First-principles data

r²SCAN+D4 predicts that GeIr3Te2 in P-3m1 has a magnetic moment per atom of 0.00 μB per atom.
r²SCAN predicts that ScNb2B6 in P6/mmm has a magnetic moment per atom of 0.00 μB per atom.
r²SCAN+SOC predicts that Rh3Co in Pm-3m has a magnetic moment per atom of 0.95 μB per atom.
GGA-PBEsol predicts that Ag5Co in P4/mmm has a magnetic moment per atom of 0.00 μB per atom.
r²SCAN+rVV10 gives Y4O4NI in P-3m1 a magnetic moment per atom of 0.00 μB per atom.
r²SCAN predicts that Sr2AgO3 in Immm has a magnetic moment per atom of 0.00 μB per atom.
r²SCAN+U gives Li5Cu(PO4)2 in Pm a magnetic moment per atom of 0.00 μB per atom.
r²SCAN+U predicts that MgNiSnO4 in Imma has a magnetic moment per atom of 0.00 μB per atom.